DFT results

When a free-standing 2D crystal of ε-GaSe (3L) is calculated with PET-OMAD-S+D3(BJ) (machine-learned potential), the cleavage energy is 0.5 J/m². When a sheet of BiSbSeTe2 (R3m) (3 layers) is calculated with MACE-MPA-0+D3(BJ) (machine-learned potential), the cleavage energy is 0.5 J/m². We ran PET-OMAD-S+D3(BJ) (machine-learned potential) on a free-standing 2D crystal of monoclinic Sn2TiS6 (C2/m) (number of layers: 1) and found that its cleavage energy is 0.6 J/m². We ran r2SCAN+D3(BJ) on a free-standing 2D crystal of trigonal GeSSe (P3m1) (3L) and found that its cleavage energy is 0.3 J/m².